Computed values

r²SCAN+rVV10 run on Cs4KBr5 (R-3m) finished: magnetic moment = 0.00 μB/formula unit
PBE run on KNi2As4 (I4/mmm) finished: total spin moment = 0.00 μB/formula unit
TM run on CsVAsPS7 (P1) (remark: another spin order may be lower) finished: magnetic moment = 2.00 μB per formula unit
r2SCAN run on HfRhGe (Pnma) finished: net magnetic moment = 0.00 μB/formula unit
PBE run on SrNdZnTaO6 (F-43m) (remark: not the ground state) finished: magnetic moment = 3.00 μB/formula unit
r²SCAN+U+rVV10 run on NaMnIn2Cl5 (Cmc21) finished: magnetic moment per formula unit = 0.00 μB
r²SCAN+rVV10 run on Pb6Te5I2 (P-1) finished: total magnetic moment per formula unit = 0.00 μB
r2SCAN run on La2Fe2As3 (P2/c) finished: total magnetic moment = 0.00 μB per formula unit
LDA run on Cu2Sb-type MnAlGe (P4/nmm) finished: net moment = 1.71 μB per formula unit
r²SCAN+rVV10 run on ZnIn2Ga2O7 (P63/mmc) finished: total spin moment = 0.00 μB/formula unit
r2SCAN run on BaAu2Zn3 (C2/m) finished: magnetic moment = 0.00 μB per formula unit
r2SCAN run on RbC6 (P63/mmc) finished: magnetic moment = 0.00 μB per formula unit
r2SCAN run on SrNi10As6 (Pnma) finished: magnetic moment = 0.00 μB/formula unit
PBEsol run on half-Heusler MgNiSb finished: net moment = 0.00 μB/formula unit
r2SCAN run on Li2ZrAu (F-43m) finished: net magnetic moment = 0.7 μB per formula unit
HSE06 run on zircon-type YbVO4 finished: total spin moment = 1.00 μB/formula unit
PBE run on Ni3As2SnP5 (P21/m) finished: magnetic moment per formula unit = 0.00 μB
r2SCAN run on W2RuSi3 (P212121) finished: total magnetic moment = 0.00 μB/formula unit
PBEsol run on InMnVCl6 (P312) (remark: another spin order may be lower) finished: magnetic moment per formula unit = 7.00 μB
r²SCAN+rVV10 run on CoInIrS4 (P2/c) finished: net moment per formula unit = 0.00 μB
r2SCAN run on BaInAlTe4 (I222) finished: total spin moment = 0.00 μB/formula unit
r2SCAN run on LiBaBi (P213) finished: net moment per formula unit = 0.00 μB
r2SCAN run on NdTc2Si2 (I4/mmm) (remark: 4f moments left out; the magnetic order is undecided) finished: total magnetic moment = 1.26 μB per formula unit
LDA run on Sc4HfN4 (R-3m) finished: total spin moment = 0.00 μB/formula unit